{"formula": "silver nickel fluoride (AgNiF₄)", "sg": "P2₁/c", "xc": "r2SCAN+U", "volume of the conventional unit cell [Å³]": 150.6, "number of formula units Z": 2}
{"formula": "Ca3PSb", "sg": "Pmm2", "xc": "DFT-PBEsol", "volume of the conventional unit cell [Å³]": 168.3, "number of formula units Z": 1, "volume per atom [Å³]": 33.66}
{"formula": "Ru3IrGa4", "sg": "Pmmm", "xc": "DFT (r2SCAN)", "volume of the conventional unit cell (8 atoms) [Å³]": 108.3, "volume per atom [Å³]": 13.54}
{"formula": "Sr₃Ba₃Sb₂N₂", "sg": "P6₃/mmc", "xc": "r2SCAN+rVV10", "volume of the conventional unit cell [Å³]": 599.8, "number of formula units Z": 2}